DFT results

| Compound | Symmetry | System | Functional | Remark | Result |
|---|---|---|---|---|---|
| C10H8ClP3 | #2 | - | r2SCAN+D3(BJ) | - | electron effective mass m* 2.57 m₀ |
| alpha-TiNI | Pmmn | electrons | r2SCAN+SOC | The undoped crystal's own electrons and holes change the coefficient by 10 μV/K or more up to 10¹⁹ per cm³ at 300 K, up to 10²⁰ at 600 K and up to 10²⁰ at 900 K, and the second set's often at heavier doping and lower temperature too. Those values, of which some even have their sign reversed, hang on the gap, and on giving electrons and holes the same relaxation time. r2SCAN usually makes a gap too narrow. HSE06 gives these bands a gap of 0.47 eV | 900 K Seebeck coefficient when doped to 1e+18 carriers per cubic centimeter 22 uV/K; 900 K Seebeck coefficient when doped to 1e+19 carriers per cubic centimeter 5 uV/K; 900 K Seebeck coefficient when doped to 1e+20 carriers per cubic centimeter -87 uV/K |